r2SCAN+rVV10 gives B4C [Cm] a unit cell volume of 216.0 Å³ and a number of atoms in the cell of 30.

DFT-LDA predicts that In5As4Sb [I-4m2] has a unit cell volume of 570.8 Å³ and a number of formula units Z of 2.

PET-OMat-S (machine-learned potential) predicts that beta-strontium dibromide [Fm-3m] has a unit cell volume of 415.1 Å³, a number of formula units Z of 4 and a volume per atom of 34.59 Å³.

r2SCAN meta-GGA predicts that Ti2O3(TeO3) [P31m] has a unit cell volume (Z = 1) of 113.9 Å³.

HSEsol gives Ca7Ag16PdTe16 (calcium silver palladium telluride) [C2/m] a unit cell volume (Z = 2) of 2096 Å³.

DFT-LDA gives MgGeIn2O5 [P3m1] a unit cell volume (9 atoms) of 109.3 Å³.

vdW-DF2 predicts that AuInSe2 (gold indium selenide) [R-3m] has a unit cell volume (hexagonal axes) of 378.4 Å³, a number of atoms in the cell of 12 and a volume per atom of 31.54 Å³.

DFT (PBEsol) predicts that LaInSe2 (lanthanum indium selenide) [R-3m] has a unit cell volume (hexagonal axes) of 363.4 Å³ and a number of atoms in the cell of 12.

r2SCAN meta-GGA gives PtAl4Ge5 (platinum aluminum germanide) [P-4m2] a unit cell volume of 204.4 Å³ and a number of formula units Z of 1.

PET-MAD-S 1.6+D3(BJ) (machine-learned potential) predicts that BaCaH2O2At2 [Cm] has a unit cell volume of 407.6 Å³ and a number of atoms in the cell of 16.

r2SCAN meta-GGA predicts that Na7Li2Ca3O4 (sodium lithium calcium oxide) [P-3m1] has a unit cell volume of 343.2 Å³ and a number of atoms in the cell of 16.

r2SCAN+rVV10 gives LuHfPt2 intermetallic [Pmmn] a unit cell volume (8 atoms) of 155.1 Å³.

OFR2 gives FeB2 (iron diboride) [P6_3/mmc] a unit cell volume of 45.29 Å³, a number of formula units Z of 2 and a volume per atom of 7.548 Å³.

r2SCAN meta-GGA predicts that MnFe3PdPt5 intermetallic [Pmm2] (remark: not the ground state) has a unit cell volume (10 atoms) of 144.4 Å³.

r2SCAN meta-GGA predicts that HfWCN [P3m1] has a unit cell volume of 90.95 Å³, a number of atoms in the cell of 8 and a volume per atom of 11.37 Å³.

r2SCAN+U gives In3PO4 [R3] a unit cell volume (hexagonal axes, Z = 3) of 427.7 Å³.